Computed values

Ni7Rh2Pd [P-1] was studied in DFT-r2SCAN, where its E_hull equals 35 meV per atom, its E_coh equals 4.72 eV atom⁻¹, its density of states at the Fermi level equals 0.99 per eV per atom, its band value of the electronic specific heat coefficient equals 23.4 mJ/(mol K²) and its crystallographic density Dx equals 10.15 g/cm3.
Within r2SCAN+rVV10, Al(OH)₂At·2H₂O [C2/c, #15] is found to have a vibrational contribution to the entropy at 50 K of 30 J/(mol K), a vibrational contribution to the entropy at 100 K of 66 J/(mol K), a vibrational contribution to the entropy at 200 K of 133 J/(mol K), a vibrational contribution to the entropy at 298 K of 192 J/(mol K), a vibrational contribution to the entropy at 600 K of 326 J/(mol K) and a vibrational contribution to the entropy at 1000 K of 444 J/(mol K).
Bi1 C4 Y8 [C2/m, #12] was studied in DFT-r2SCAN, where its E_hull equals 67 meV per atom, its E_coh equals 5.52 eV atom⁻¹, its density of states at the Fermi level equals 0.42 per eV per atom, its band value of the electronic specific heat coefficient equals 12.9 mJ/(mol K²), its crystallographic density Dx equals 5.51 g/cm3 and its formation energy with SOC equals -0.461 eV atom⁻¹.
Al5 Nb1 Ta1 Ti1 [P4/mmm, #123] was studied in PBEsol+DMFT, where its electronic specific-heat coefficient γ equals 7.024 mJ/(mol K²).